crystal & symmetry & functional & result \\
\hline
TiSi2O6 & C2/c & r2SCANh & unit cell volume (Z = 4) 416.2 Å³ \\
ordered In$_{0.5}$Ga$_{0.5}$Sb & P3m1, trigonal & DFT-PBEsol & unit cell volume 125.4 Å³; number of atoms in the cell 4 \\
C7H8BrNO & P-1 & r2SCAN+rVV10 & unit-cell volume 734.4 Å³; number of atoms in the cell 72 \\
PbNb$_2$O$_6$ (lead metaniobate) & C2/m, monoclinic & MACE-MPA-0 (machine-learned potential) & volume of the unit cell 280.1 Å³; number of atoms in the cell 18 \\